First-principles data

LiZnSb (F-43m), conduction-band electrons
functional: r²SCAN+SOC
remark: The undoped crystal's own electrons and holes change the coefficient by 10 μV/K or more up to 10¹⁸ per cm³ at 900 K, and the second set's often at heavier doping and lower temperature too. Those values hang on the gap, and on giving electrons and holes the same relaxation time. r2SCAN usually makes a gap too narrow. HSE06 gives these bands a gap of 1.17 eV
(PF/τ)_max (300 K): 35 ×10¹⁰ W/(m K² s)
(PF/τ)_max (600 K): 120 ×10¹⁰ W/(m K² s)
(PF/τ)_max (900 K): 210 ×10¹⁰ W/(m K² s)

Sr6BeSi6O18 (P1)
functional: DFT-r2SCAN
theoretical density: 3.72 g/cm³
cohesive energy: 6.10 eV/atom

BaSrCa2Pt (P4/mmm)
functional: DFT-r2SCAN
ε″ (interband, 0.5 eV): 29
ε″ (interband, 0.75 eV): 24
ε″ (interband, 1 eV): 20
ε″ (interband, 1.25 eV): 19
ε″ (interband, 1.5 eV): 15
ε″ (interband, 2 eV): 9.1

Sr2GaNbO6 (I4/m), conduction-band electrons
functional: HSE06+SOC
absolute Seebeck coefficient S(T = 900 K) at doping level N = 1e+18 cm⁻³: -832 μV K⁻¹
absolute Seebeck coefficient S(T = 900 K) at doping level N = 1e+19 cm⁻³: -634 μV K⁻¹
absolute Seebeck coefficient S(T = 900 K) at doping level N = 1e+20 cm⁻³: -436 μV K⁻¹
absolute Seebeck coefficient S(T = 900 K) at doping level N = 1e+21 cm⁻³: -242 μV K⁻¹

Ti4GeSi7 (I212121), dilute C solute on Si's site
functional: DFT-r2SCAN
remark: with a chemical potential of -0.05 eV for the replaced atom
impurity solution energy relative to its pure element: 3.09 eV

Ti3AtCl7 (Cm)
functional: r²SCAN+U+rVV10
EFG V_zz (At): 28.0 ×10²¹ V/m²
At-site field-gradient asymmetry parameter: 0.11

YCuSeS (P3m1)
functional: DFT-r2SCAN
EFG V_zz (Y): 2.50 ×10²¹ V/m²
Y-site field-gradient asymmetry parameter: 0.00
EFG V_zz (Cu): -1.70 ×10²¹ V/m²
Cu-site field-gradient asymmetry parameter: 0.00
magnitude of e²qQ/h at the Cu site: 9.05 MHz
frequency of the uppermost Cu NQR line: 4.53 MHz

V4WRu (Cmmm), (100) surface, 6.3 Å film
functional: MACE-MPA-0 (machine-learned potential)
E_surf: 2.57 J/m²

alpha-Zr(HPO4)2·H2O
functional: r²SCAN+rVV10
second-order elastic constant C11: 74.3 GPa
second-order elastic constant C12: -12.1 GPa
second-order elastic constant C13: 14.5 GPa
second-order elastic constant C22: 66.6 GPa
second-order elastic constant C23: 16.8 GPa
second-order elastic constant C33: 36.9 GPa

C14 Laves phase CaCd2
functional: DFT-r2SCAN
formation energy from the elements: -0.37 eV/atom

SnGe2SiO8 (P2/m)
functional: DFT-r2SCAN
average ε_∞: 3.886
direction-averaged n(0): 1.971

Cs2TlRhBr6 (Fm-3m)
functional: r²SCAN+rVV10 shifted to the HSE06 gap
static refractive index n(0): 2.39
optical dielectric constant: 5.69
n(589 nm): 3.51
threshold energy for direct absorption of 1 per micrometer: 2.08 eV
calculated onset energy in excess of the band gap E_g: 0.01 eV
threshold energy for direct absorption of 10 per micrometer: 2.14 eV

a-Al24.8Si13.4O57.5N4.3
functional: r²SCAN+rVV10
remark: a learned potential made the glass
density (d): 2.865 g/cm³
E: 131.150 GPa
mean coordination of the cations: 4.329
average bond length d_avg: 1.759 angstrom
formation energy E_f: -2.945 eV/atom

Sc4Ag3In (R-3m)
functional: DFT-r2SCAN
reflectance at 450 nm: 43 %
reflectance at 550 nm: 43 %
reflectance at 633 nm: 43 %
reflectance at 650 nm: 43 %

Rb2NaSbCl6 (P21/c)
functional: r²SCAN+rVV10
EFG V_zz (Rb): 1.46 ×10²¹ V/m²
Rb-site field-gradient asymmetry parameter: 0.77
magnitude of e²qQ/h at the Rb site: 4.71 MHz
frequency of the uppermost Rb NQR line: 2.57 MHz
EFG V_zz (Na): -0.098 ×10²¹ V/m²
Na-site field-gradient asymmetry parameter: 0.54

CaMnSn (P4/nmm), at 300 K
functional: DFT-r2SCAN
single-grain lattice thermal conductivity κ_l (a axis, 100 nm grain): 3.3 W/mK
single-grain lattice thermal conductivity κ_l (b axis, 100 nm grain): 3.3 W/mK
intragranular κ_lat along the c axis (grain size 100 nm): 2.0 W/mK

SrCuTe2Se4 (I-42m)
functional: r²SCAN+rVV10
density of states at the Fermi energy: 0.42 per eV per atom

sanbornite (BaSi2O5), O self-interstitial (O_i)
functional: DD-RSH-CAM
E(2+/+) - E_VBM: 1.94 eV
E_CBM - E(2+/+): 7.20 eV
E(+/0) - E_VBM: 3.09 eV
E_CBM - E(+/0): 6.05 eV
E(0/-) - E_VBM: 4.93 eV
E_CBM - E(0/-): 4.21 eV

Sc6SbSe2S3 (C2/m)
functional: DFT-r2SCAN
shortest Sc–S bond length: 2.57 angstrom
shortest Sc–Se bond length: 2.78 angstrom
shortest Sc–Sb bond length: 2.85 angstrom

V2CuZn (Pmma)
functional: DFT-r2SCAN
ε″ (interband, 3 eV): 20
ε″ (interband, 5 eV): 7.4

PbZrO3 (P21/c)
functional: DFT-HSE06
calculated smallest direct gap: 3.81 eV
calculated band gap with SOC: 3.67 eV

Fe2MnGa (I4/mmm)
functional: DFT-r2SCAN
ε″ (interband, 0.5 eV): 41
ε″ (interband, 0.75 eV): 38
ε″ (interband, 1 eV): 25
ε″ (interband, 1.25 eV): 22
ε″ (interband, 1.5 eV): 21
ε″ (interband, 2 eV): 15

Sc2Ti2O7 (Fd-3m), at 4 GPa
functional: PET-MAD-S 1.6 (machine-learned potential)
V/N: 10.5 Å³ per atom

In2Se3 (Cc), substitutional Zn on the In site (ZnIn), site 4a at 0.03 0.26 0.5, in the growth that favours it most
functional: r²SCAN+rVV10 with HSE06 band edges
remark: further charges may be stable
formation energy (charge 0, Fermi level at VBM): 1.14 eV
formation energy (charge -1, Fermi level at VBM): 1.36 eV